Computed values

Calculations on Ag2BeSnTe4 (silver beryllium tin telluride) in I-42m with r2SCAN + SOC (remark: The undoped crystal's own electrons and holes change the coefficient by 10 μV/K or more up to 10²⁰ per cm³ at 300 K, up to 10²⁰ at 600 K and up to 10²¹ at 900 K, and the second set's often at heavier doping and lower temperature too. Those values, of which some even have their sign reversed, hang on the overlap, and on giving electrons and holes the same relaxation time. r2SCAN can close a real gap) yield a undoped Seebeck coefficient with scattering by density of states (300 K) of -35 μV/K, a undoped Seebeck coefficient with scattering by density of states (600 K) of -36 μV/K and a undoped Seebeck coefficient with scattering by density of states (900 K) of -33 μV/K.
With r2SCAN + SOC, we obtain for La2OTe2 in Ibam (remark: The undoped crystal's own electrons and holes change the coefficient by 10 μV/K or more up to 10¹⁸ per cm³ at 600 K and up to 10¹⁹ at 900 K, and the second set's often at heavier doping and lower temperature too. Those values, of which some even have their sign reversed, hang on the gap, and on giving electrons and holes the same relaxation time. r2SCAN usually makes a gap too narrow. HSE06 gives these bands a gap of 0.59 eV) a undoped Seebeck coefficient with scattering by density of states (300 K) of -130 μV/K, a undoped Seebeck coefficient with scattering by density of states (600 K) of -125 μV/K and a undoped Seebeck coefficient with scattering by density of states (900 K) of -128 μV/K.
With r2SCAN + SOC, we obtain for MoSi2-type OsAl2 (remark: The undoped crystal's own electrons and holes change the coefficient by 10 μV/K or more up to 10¹⁸ per cm³ at 600 K and up to 10¹⁹ at 900 K, and the second set's often at heavier doping and lower temperature too. Those values hang on the gap, and on giving electrons and holes the same relaxation time. HSE06 gives these bands a gap of 1.05 eV) a undoped Seebeck coefficient with scattering by density of states (300 K) of 778 μV/K, a undoped Seebeck coefficient with scattering by density of states (600 K) of 434 μV/K and a undoped Seebeck coefficient with scattering by density of states (900 K) of 307 μV/K.
Calculations on Bi4GeSe7 in P-3m1 with r2SCAN + SOC (remark: The undoped crystal's own electrons and holes change the coefficient by 10 μV/K or more up to 10¹⁸ per cm³ at 300 K, up to 10¹⁹ at 600 K and up to 10²⁰ at 900 K, and the second set's often at heavier doping and lower temperature too. Those values, of which some even have their sign reversed, hang on the gap, and on giving electrons and holes the same relaxation time. r2SCAN usually makes a gap too narrow. HSE06 gives these bands a gap of 0.23 eV) yield a undoped Seebeck coefficient with scattering by density of states (300 K) of -132 μV/K, a undoped Seebeck coefficient with scattering by density of states (600 K) of -116 μV/K and a undoped Seebeck coefficient with scattering by density of states (900 K) of -94 μV/K.
With r2SCAN + SOC, we obtain for Cs2Pd3S4 (cesium palladium sulfide) in Fmmm (remark: The undoped crystal's own electrons and holes change the coefficient by 10 μV/K or more up to 10¹⁸ per cm³ at 900 K, and the second set's often at heavier doping and lower temperature too. Those values hang on the gap, and on giving electrons and holes the same relaxation time. r2SCAN usually makes a gap too narrow. HSE06 gives these bands a gap of 2.35 eV) a undoped Seebeck coefficient with scattering by density of states (900 K) of -627 μV/K.
With r2SCAN + SOC, we obtain for SrNb2O4 in Pbcm a undoped Seebeck coefficient with scattering by density of states (900 K) of 607 μV/K.
Calculations on Sr2MgCrN4 (strontium magnesium chromium nitride) in Pmmn with r2SCAN + SOC (remark: The undoped crystal's own electrons and holes change the coefficient by 10 μV/K or more up to 10¹⁸ per cm³ at 900 K, and the second set's often at heavier doping and lower temperature too. Those values hang on the gap, and on giving electrons and holes the same relaxation time. r2SCAN usually makes a gap too narrow. HSE06 gives these bands a gap of 1.97 eV) yield a undoped Seebeck coefficient with scattering by density of states (600 K) of -555 μV/K and a undoped Seebeck coefficient with scattering by density of states (900 K) of -475 μV/K.
Calculations on Sn3S4 in C2/m with HSE06 + SOC yield a undoped Seebeck coefficient with scattering by density of states (600 K) of -489 μV/K and a undoped Seebeck coefficient with scattering by density of states (900 K) of -362 μV/K.
With HSE06 + SOC, we obtain for Ca4BiSbO in I4mm a undoped Seebeck coefficient with scattering by density of states (600 K) of -266 μV/K and a undoped Seebeck coefficient with scattering by density of states (900 K) of -214 μV/K.
With r2SCAN + SOC, we obtain for half-Heusler LiZnSb (remark: The undoped crystal's own electrons and holes change the coefficient by 10 μV/K or more up to 10¹⁸ per cm³ at 900 K, and the second set's often at heavier doping and lower temperature too. Those values hang on the gap, and on giving electrons and holes the same relaxation time. r2SCAN usually makes a gap too narrow. HSE06 gives these bands a gap of 1.17 eV) a undoped Seebeck coefficient with scattering by density of states (600 K) of 704 μV/K and a undoped Seebeck coefficient with scattering by density of states (900 K) of 480 μV/K.
Calculations on Ag2CdSiTeS3 in Cm with r2SCAN + SOC (remark: The undoped crystal's own electrons and holes change the coefficient by 10 μV/K or more up to 10¹⁸ per cm³ at 900 K, and the second set's often at heavier doping and lower temperature too. Those values hang on the gap, and on giving electrons and holes the same relaxation time. r2SCAN usually makes a gap too narrow. HSE06 gives these bands a gap of 1.49 eV) yield a undoped Seebeck coefficient with scattering by density of states (600 K) of -794 μV/K and a undoped Seebeck coefficient with scattering by density of states (900 K) of -527 μV/K.